trigonal Se [P3221] | PBEsol+D3(BJ) (remark: doubtful: it relaxed to a cell whose proportions differ from the given one's by over 8%) | volume of the conventional unit cell (3 atoms) 66.78 Å³